[a test of r²SCAN's magnetic order (no splitting calculated)] Gd2GeO5 [P2_1/c] (remark: not an altermagnet, but too close in energy to one to be ranked): mean altermagnetic spin-splitting energy calculated with the HSE06 hybrid functional = 0.000 eV